Ba3La (P4/mmm) | PET-MAD-S 1.6 (machine-learned potential) | volume of the conventional unit cell: 215.5 Å³ | number of formula units Z: 1
orthorhombic Ga2S3 (No. 44) | r2SCAN+rVV10 | unit cell volume: 214.3 Å³ | number of formula units Z: 2 | volume per atom: 21.43 Å³
LiAlSi (F-43m) | HSE06 | volume of the conventional unit cell (12 atoms): 206.0 Å³
tetragonal WTa4 (No. 87) | WC | conventional cell volume: 172.8 Å³ | number of atoms in the cell: 10
Ag21Cd3Si7BO32 (R3) | r²SCAN | conventional cell volume (hexagonal axes): 2500 Å³ | number of atoms in the cell: 192
tetragonal ordered PtTe0.5Se0.5 (No. 94) | HSE06 | unit-cell volume (48 atoms): 1052 Å³
SnWSe4 (P2/m) | rVV10 | cell volume: 151.1 Å³ | number of formula units Z: 1 | volume per atom: 25.19 Å³
YbFe2O4 (R-3m) | revPBE | unit cell volume (hexagonal axes, 21 atoms): 268.4 Å³
orthorhombic B19 NiTi | PBEsol (remark: doubtful: it relaxed to a cell whose proportions differ from the given one's by over 8%) | unit cell volume (4 atoms): 51.81 Å³ | volume per atom: 12.95 Å³
hexagonal Zr3Hf3GeSb2 (No. 189) | r²SCAN | cell volume (9 atoms): 193.5 Å³
rhombohedral ordered GaP0.5As0.5 (No. 166) | r²SCAN | unit-cell volume (hexagonal axes, 24 atoms): 521.2 Å³
trigonal Al6N2P3As (No. 156) | revPBE0 | unit cell volume: 208.0 Å³ | number of formula units Z: 1 | volume per atom: 17.34 Å³
rhombohedral InZnAuBa (No. 160) | PBEsol | cell volume V (hexagonal axes, Z = 3): 322.2 Å³ | volume per atom: 26.85 Å³
orthorhombic MnBe2O3 (No. 33) | r2SCAN+U | unit cell volume (24 atoms): 206.2 Å³
hexagonal VInSe2 (No. 187) | MACE-MPA-0 (machine-learned potential) | conventional cell volume: 90.92 Å³ | number of formula units Z: 1
ScHfIr2 (P4/mmm) | r²SCAN | unit cell volume: 68.20 Å³ | number of atoms in the cell: 4
tetragonal In2Ru4Lu3Y3 (No. 139) | HISS | cell volume V (Z = 2): 507.5 Å³
orthorhombic Ga6Ni5Mn (No. 71) | PET-OMat-S (machine-learned potential) (remark: not the ground state) | unit cell volume (24 atoms): 298.3 Å³
tetragonal SnAl4Au3Ac2 (No. 115) | r²SCAN | cell volume V: 224.2 Å³ | number of atoms in the cell: 10 | volume per atom: 22.42 Å³
MgZr2Pt9 (P4/mmm) | r²SCAN | volume of the unit cell (12 atoms): 190.7 Å³
tetragonal VAg2KS4 (No. 121) | r²SCAN | volume of the conventional unit cell (Z = 2): 375.2 Å³ | volume per atom: 23.45 Å³
cubic In8AuAg3 (No. 221) | PBEsol | volume of the unit cell (12 atoms): 281.9 Å³
rhombohedral ordered In0.6Al0.4P (No. 160) | PBE | volume of the conventional unit cell (hexagonal axes, 30 atoms): 722.2 Å³ | volume per atom: 24.07 Å³
cubic ZrSrO3 (No. 221) | PBEsol | unit-cell volume (Z = 1): 70.45 Å³
PtMn3N antiperovskite | r²SCAN | volume of the unit cell (Z = 1): 63.55 Å³
GdHg5 (P6322) | r²SCAN | cell volume: 295.3 Å³ | number of formula units Z: 2 | volume per atom: 24.61 Å³
orthorhombic NbW2TiO8 (No. 47) | PBE | cell volume (Z = 1): 136.7 Å³ | volume per atom: 11.39 Å³
tetragonal Al5CoY (No. 123) | PBEsol | cell volume V (7 atoms): 118.0 Å³
orthorhombic Al5Fe5Y2 (No. 47) | r²SCAN | volume of the conventional unit cell: 194.9 Å³ | number of formula units Z: 1 | volume per atom: 16.24 Å³
trigonal ZnSr2I6 (No. 162) | r²SCAN | unit cell volume: 398.0 Å³ | number of atoms in the cell: 9
monoclinic Hf4Ta2TlB8Bi (No. 15) | r²SCAN | unit-cell volume (64 atoms): 920.3 Å³
A7 Sb | CHGNet 0.3.0 (machine-learned potential) | unit cell volume (hexagonal axes, 6 atoms): 183.8 Å³ | volume per atom: 30.64 Å³